Computed values

| Formula | Space group | System | Theory | Remark | Result |
|---|---|---|---|---|---|
| Ti2AuB2 | Cmmm | - | r2SCAN meta-GGA | - | bulk modulus K 203 GPa |
| S2Cl2 | Fdd2 | - | r²SCAN+rVV10 | - | energy separation ΔE to the next valence band 0.00 eV |
| columbite-type MgV2O6 | - | O-site F (F_{O}), 8d: 0.1, 0.4, 0.05 | r²SCAN with HSE06 band edges | further charges may be stable | no-phonon line energy for hole trapping by the defect in charge state 0 2.51 eV; mean phonon energy ħω for hole capture at q = 0 81 meV; emission maximum assuming radiative hole capture by a center of charge 0 1.81 eV |
| CaCu5-type YFe5 | P6/mmm | Y-site La (La_{Y}), 1/6 substitution | PBEsol+DMFT | - | maximum long-time d-shell magnetic moment in the paramagnetic phase 1.810 μ_B; maximum equal-time d-shell moment 2.367 μ_B |